Computed values

formula & space group & theory & absorption of a small sphere in water (400 to 700 nm) [μm²/μm³] & absorption of a small sphere in water (700 to 1350 nm) [μm²/μm³] \\
\hline
PdAgSe₄ & P2/c & r2SCAN & 14 & 6.2 \\
Sc3Ir2Cu & P4/mmm & r2SCAN & 22 & 4.7 \\
InRb₄Ge₃Br₁₂ & Im3̄m & r²SCAN+rVV10 & 17 & 2.0 \\
InCuPd₆ & P4/mmm & r2SCAN & 20 & 4.6 \\
Zn₆Ni₆Sc & Immm & r2SCAN & 18 & 3.7 \\
Al₇Zn₅La & Imm2 & r2SCAN & 7.6 & 1.6 \\
Pt3Bi4Te2 & P31m & r²SCAN+rVV10 & 14 & 4.6 \\
Ga₄Pt₂MgSc & Amm2 & r2SCAN & 15 & 5.6 \\